sodium manganese plutonium selenide (Na4MnPu3Se8) (R-3m, rhombohedral) | r2SCAN+rVV10 | saturation magnetization: 0.55 T | spin polarization at E_F: 100 %
CaMgVF6 (P-31c) | r2SCAN + spin-orbit coupling | magnetocrystalline anisotropy energy per unit volume: 0.039 MJ/m³ | E_MCA: 0.028 meV per magnetic atom | spin magnetization: 0.30 T
copper oxide (Cu2O) (I41/amd, tetragonal), for T = 300 K | r2SCAN meta-GGA | phonon thermal conductivity along the a axis: 3.4 W/mK | b-axis lattice thermal conductivity: 3.4 W/mK | c-axis lattice thermal conductivity: 0.89 W/mK; vs experiment: Cu2O (cuprite, Pn-3m): thermal conductivity = 5.58 W/(m K) (299 K)
strontium rhodium phosphide (Sr2Rh7P6) (P-421m, tetragonal) | r2SCAN meta-GGA | ε_2^inter(3 eV): 13 | ε_2^inter(5 eV): 6.4
Mn(SO4)F (P-1, triclinic) | HSE06 hybrid DFT | maximum absolute site-projected moment within Mn spheres: 3.39 μ_B
cobalt iron fluoride (CoFeF4) (Pnc2, orthorhombic) | r2SCAN+U | pressure coefficient of the band gap dE_g/dP: -12.1 meV/GPa | computed slope of E_g versus the natural logarithm of volume: 1.24 eV | computed logarithmic volume derivative of the minimum direct bandgap: 1.24 eV | d ln M/d ln V: 0.05 | bulk modulus B: 102 GPa
Hf5Tl2N3 (R-3m) | PET-OMat-S (machine-learned potential) | lowest optical-branch frequency at the BZ center (negative for an imaginary mode): 38.88 1/cm
Mn6CoIr (Cmmm) | r2SCAN meta-GGA | saturation magnetization: 0.91 T | spin polarization at E_F: -33 %
nickel phosphide (Ni7P4) (P-6m2, hexagonal) | r2SCAN meta-GGA | ρ: 7.12 g cm⁻³
calcium yttrium nickel phosphide (CaYNi4P4) (P4/mmm, tetragonal) | r2SCAN meta-GGA | Ca 3d PDOS at E_F (states/eV/Ca atom): 0.18 | Y 4d PDOS at E_F (states/eV/Y atom): 0.29 | Ni 3d PDOS at E_F (states/eV/Ni atom): 0.46 | P 3p PDOS at E_F (states/eV/P atom): 0.23
zirconium titanium indium oxide (Zr2TiInO) (P4/mmm, tetragonal) | r2SCAN meta-GGA | nearest-neighbour Ti–O distance: 2.00 Å | nearest-neighbour Zr–O distance: 2.31 Å | nearest-neighbour Zr–In distance: 3.06 Å
MnCo2Ga8 intermetallic (Cmmm, orthorhombic) | r2SCAN meta-GGA | heat of formation: -0.1 eV per atom
ordered NiSe0.5S0.5 (Cmm2, orthorhombic) | r2SCAN meta-GGA | resistivity–mean free path product along the worst axis: 13.2 ×10⁻¹⁶ Ω m²
SrAs2O4 (C2, monoclinic) | r2SCAN meta-GGA | powder SHG coefficient: 0.46 pm/V | largest nonlinear optical coefficient d with fundamental and second harmonic polarised in the same direction: 1.04 pm/V | nonlinear optical Miller delta δ_M: 0.045 pm/V
europium silicide (EuSi) (Cmcm, orthorhombic) | r2SCAN meta-GGA | electric field gradient (EFG) V_zz at europium nuclei: -2.49 ×10²¹ V/m² | asymmetry parameter η of the Eu EFG tensor: 0.28 | magnitude of the Eu quadrupole coupling constant: 54.4 MHz | highest nuclear quadrupole resonance frequency of europium: 16.1 MHz | electric field gradient (EFG) V_zz at silicon nuclei: -2.81 ×10²¹ V/m² | asymmetry parameter η of the Si EFG tensor: 0.93
barium magnesium hafnium sulfide (Ba2MgHfS5) (Cmc21, orthorhombic) | r2SCAN+rVV10 | nearest-neighbour Mg–S distance: 2.36 Å | nearest-neighbour Hf–S distance: 2.45 Å | nearest-neighbour Ba–S distance: 3.04 Å
ordered In0.2Ga0.8Sb (Imm2, orthorhombic) | PET-OMat-S (machine-learned potential) | lowest optical-branch frequency at the BZ center (negative for an imaginary mode): 37.49 1/cm | mean κ_lat (T = 300 K): 10.49 W/mK | mean phonon thermal conductivity κ_ph at 300 K, excluding phonon-isotope scattering: 10.59 W/mK; vs experiment: In0.2Ga0.8Sb (alloy, F-43m): thermal conductivity = 0.068 W/(cm K), or 6.8 W/(m K) (polycrystal, 300 K)
rubidium lithium platinum fluoride (RbLiPtF6) (P-31m, trigonal) | AM05 (remark: doubtful: it includes the strain energy of another functional's geometry) | total energy with respect to the P312-ordered phase: 554.8 meV/atom
silver nickel aluminum fluoride (AgNiAlF6) (P-31c, trigonal), for T = 600 K | r2SCAN+U | median speed of heat-carrying phonons along the lowest-κ direction: 1.3 km/s | median τ_ph (heat carriers, lowest-κ direction): 2.1 ps
BaSrNBr (R3m, rhombohedral) | r2SCAN meta-GGA | compression modulus: 45 GPa
cesium lanthanum plutonium oxide (Cs2LaPu3O12) (C2/m, monoclinic) | r2SCAN meta-GGA | electron effective mass: 3.20 mₑ
HfZrRh (Cmcm) | r2SCAN meta-GGA | Drude plasma energy ħΩ_p: 3.88 eV | Fermi velocity v_F (rms): 4.00 ×10⁵ m/s | λ × ρ_0: 14.2 ×10⁻¹⁶ Ω m² | lowest Drude plasma frequency: 3.30 eV | plasma frequency along the direction where it is highest: 4.44 eV | ρλ product along the best axis: 11.6 ×10⁻¹⁶ Ω m²
lithium technetium oxide (Li5TcO6) (C2/m, monoclinic) | r2SCAN meta-GGA | mass-specific isochoric heat capacity at 298 K: 0.967 kJ/(kg K)
aluminum tin oxide (Al4SnO8) (P-1, triclinic) | r2SCAN meta-GGA | G: 79 GPa | Young's modulus E: 203 GPa
Ti4Nb4Zn intermetallic (I4/mmm, tetragonal) | HSE06 hybrid DFT (remark: doubtful: it includes the strain energy of another functional's geometry) | heat of formation: 0.0 eV per atom
Nb2CP (P63/mmc) | GGA-PBEsol | mean atomic volume: 13 Å3/atom
BaBiPtO6 (P312) | r2SCAN meta-GGA | phonon contribution to the Helmholtz free energy (T = 50 K): 56 meV/atom | phonon contribution to the Helmholtz free energy (T = 100 K): 53 meV/atom | phonon contribution to the Helmholtz free energy (T = 200 K): 40 meV/atom | phonon contribution to the Helmholtz free energy (T = 298 K): 18 meV/atom | phonon contribution to the Helmholtz free energy (T = 600 K): -87 meV/atom | phonon contribution to the Helmholtz free energy (T = 1000 K): -282 meV/atom
K3YSi2O7 (P63/mmc, hexagonal) | r2SCAN meta-GGA | nearest-neighbour Si–O distance: 1.62 Å | nearest-neighbour Y–O distance: 2.25 Å | nearest-neighbour K–O distance: 2.81 Å
Sr2ScAlO6 (Fm-3m) | GGA-PBEsol | heat of formation: -2.8 eV per atom
Co5Ag2Cu intermetallic (P3m1, trigonal) | MACE-MPA-0 (machine-learned potential) | elastic tensor component C44: 36.36 GPa | Poisson's ratio (Hill): 0.332
Zr2InGa2 intermetallic (P4/mbm, tetragonal) | r2SCAN meta-GGA | resistivity–mean free path product along the worst axis: 44.2 ×10⁻¹⁶ Ω m²
Sc3IrZn2 intermetallic (I4/mmm, tetragonal), I4/mmm chemical order, 56% hetero-pairs | MS1 | electronic DOS in a window of about ±0.4 eV centered on the Fermi energy: 0.537 states/eV per atom